ordered LaCuTe$_{1.5}$Se$_{0.5}$ in P2$_1$, pair: Se Te by a learned potential, in random cells that it relaxed and DFT didn't -> E$_{ord}$ (MLIP energies, cells relaxed with the MLIP and not DFT) 17 meV per atom